Calculated properties

## NbMoIr6 (#187)
PBEsol results
volume of the unit cell: 115.4 Å³
number of formula units Z: 1

## IrSnP (#31)
HSE06 results
volume of the unit cell: 106.9 Å³
number of formula units Z: 2
volume per atom: 17.82 Å³

## carborundum (#8)
Tersoff (force field) results
remark: doubtful: it relaxed to a cell whose proportions differ from the given one's by over 8%
volume of the unit cell (Z = 8): 180.4 Å³

## barium titanium trisulfide (#99)
PBEsol results
volume of the unit cell: 108.7 Å³
number of atoms in the cell: 5

## Ra3SrTe4 (Pm-3m)
r²SCAN+rVV10 results
volume of the unit cell: 358.2 Å³
number of formula units Z: 1

## Ba2V5Sb5 (#87)
r2SCAN results
volume of the unit cell: 1404 Å³
number of formula units Z: 4

## Ta2Ga (#194)
PET-OMat-S (machine-learned potential) results
volume of the unit cell (Z = 2): 102.4 Å³

## NiRhAl2 (#123)
PET-OMAD-S (machine-learned potential) results
volume of the unit cell (4 atoms): 49.84 Å³

## PtNi2Cu3 (#38)
PBEsol results
volume of the unit cell: 140.9 Å³
number of atoms in the cell: 12

## Sc3Fe2Co6Ni (#166)
r2SCAN results
remark: doubtful
volume of the unit cell (hexagonal axes, 36 atoms): 483.8 Å³
volume per atom: 13.44 Å³

## Sc2CuAl3 (#63)
r2SCAN results
volume of the unit cell: 409.0 Å³
number of formula units Z: 4

## MgCd3SSe3 (R3m)
PBEsol results
volume of the unit cell (hexagonal axes): 643.7 Å³
number of atoms in the cell: 24

## Hf2Ta2C3N (#47)
BEEF-vdW results
volume of the unit cell: 93.86 Å³
number of formula units Z: 1
volume per atom: 11.73 Å³

## CoVO3 (Cmcm)
r2SCAN results
volume of the unit cell (Z = 4): 277.2 Å³

## Nb4GePN2 (P-6m2)
HSE06 results
volume of the unit cell: 108.4 Å³
number of atoms in the cell: 8

## Sb3As (#166)
r2SCAN results
volume of the unit cell (hexagonal axes, 24 atoms): 720.9 Å³